DFT results

LaHfNi4Al2 (P-6m2) by r2SCAN meta-GGA => Re(ε) at 633 nm 0.11, ε2 at 633 nm 18
Na2US3 (C2/m) by mBEEF (remark: doubtful: the cell isn't fully relaxed) => enthalpy of formation -1.46 eV per atom
Be2Si2As3P (C2), antisite phosphorus on the arsenic sublattice, growth environment most conducive to this defect, lattice site 4c (0.25, 0.26, 0.77) by r2SCAN with HSE06 band edges => defect formation energy with EF halfway between the VBM and CBM 0.03 eV
BaSrAl4O8 (P-31m) by r2SCAN + SOC => spin splitting ΔEVB 0.00 meV, VB spin-splitting coefficient α 0.00 eV Å, conduction-band spin splitting 0.00 meV, spin-splitting coefficient α for conduction electrons 0.00 eV Å